Crystal  Symmetry  Method  Width of the photon-energy range with hyperbolic dispersion [eV]  ⟨ε2^inter⟩ (800–2500 nm)
BaSrPtAg  Amm2  r²SCAN  0.00  13
Co8Sc  I4/mmm  r²SCAN  0.00  56
CIrPdY2  P4/mmm  r²SCAN  0.00  20
GeLaPt  P-6m2  r²SCAN  0.00  34
CuYZn3  Cmcm  r²SCAN  0.00  31
C2Hf4PZn  P-6m2  r²SCAN  0.03  27
La2SI2  R-3m  r2SCAN+rVV10  0.87  15
AgMg14Sc  P4/mmm  r²SCAN  0.00  80